Computed values

At the DFT-r2SCAN level, Ba4Ca5Se3Te6 (space group C2) shows a unit cell volume (Z = 2) of 1271 Å³.
At the DFT-PBEsol level, Zn7S3Se4 (space group Imm2) shows a unit cell volume of 588.2 Å³ and a number of atoms in the cell of 28.
At the DFT-r2SCAN level, CsZnInF6 (space group P312) shows a unit cell volume (9 atoms) of 172.7 Å³.
At the PET-OMAD-S+D3(BJ) (machine-learned potential) level, C2H6IP (space group Pbca) shows a unit cell volume (80 atoms) of 932.2 Å³ and a volume per atom of 11.65 Å³.
According to DFT-r2SCAN, Ra2LaPaO6 (space group Fm-3m) has a unit cell volume (Z = 4) of 753.6 Å³.
According to r2SCAN+rVV10, BaMgCdBr6 (space group P-31c) has a unit cell volume of 589.1 Å³, a number of atoms in the cell of 18 and a volume per atom of 32.73 Å³.
At the N12 level, URhIn (space group P-62m) shows a unit cell volume of 185.6 Å³, a number of atoms in the cell of 9 and a volume per atom of 20.62 Å³.
At the DFT-HSE06 level, CaBeAsH (space group P3m1) shows a unit cell volume of 58.18 Å³ and a number of atoms in the cell of 4.
According to DFT-HSE06, TbY2AuZn2 (space group P-3m1) has a unit cell volume (Z = 1) of 139.5 Å³.
At the DFT-PBE level, YTiSi (space group Pnma) shows a unit cell volume of 246.2 Å³ and a number of formula units Z of 4.
At the DFT-HSE06 level, CaSbN (space group P21/m) shows a unit cell volume of 124.3 Å³ and a number of formula units Z of 2.
At the SevenNet-l3i5 (machine-learned potential) level, TiNiCuAl (space group P-6m2) shows a unit cell volume of 110.2 Å³ and a number of atoms in the cell of 8.
At the DFT-r2SCAN level, CsPr3Ru4Ir4Sn2Si6 (space group P-4m2) shows a unit cell volume (20 atoms) of 405.6 Å³.
At the DFT-r2SCAN level, MgIr8Al7 (space group Pm-3m) shows a unit cell volume (16 atoms) of 215.8 Å³.
At the DFT-HSE06 level, tantalum(V) nitride (space group Cmcm) shows a unit cell volume (Z = 4) of 407.0 Å³ and a volume per atom of 12.72 Å³.
At the DFT-PBEsol level, TiGa3 (space group Pm-3m) shows a unit cell volume of 60.79 Å³ and a number of atoms in the cell of 4.
At the DFT-PBEsol level, Fe5Co4Pd (space group P4/m) shows a unit cell volume of 114.5 Å³ and a number of atoms in the cell of 10.
At the DFT (LDA) level, Ag (space group Im-3m) shows a unit cell volume of 32.33 Å³, a number of atoms in the cell of 2 and a volume per atom of 16.17 Å³.
According to DFT-r2SCAN, Dy2BiN (space group P4/nmm) has a unit cell volume (8 atoms) of 186.2 Å³.
At the PET-OMAD-S (machine-learned potential) level, barium stannate (space group Cmcm) shows a unit cell volume of 289.2 Å³, a number of formula units Z of 4 and a volume per atom of 14.46 Å³.
At the DFT-r2SCAN level, Sr2NdCu2GaO7 (space group Ima2) shows a unit cell volume of 691.1 Å³ and a number of formula units Z of 4.
At the r2SCAN+U level, SrCuMn2O5 (space group Pbcn) shows a unit cell volume of 409.0 Å³, a number of atoms in the cell of 36 and a volume per atom of 11.36 Å³.
At the PET-OMAD-S (machine-learned potential) level, AgBi2 (space group P6/mmm) shows a unit cell volume of 81.37 Å³ and a number of formula units Z of 1.
According to PET-MAD-S 1.6+D3(BJ) (machine-learned potential), Fr2TlInBr6 (space group Fm-3m) has a unit cell volume of 1535 Å³ and a number of formula units Z of 4.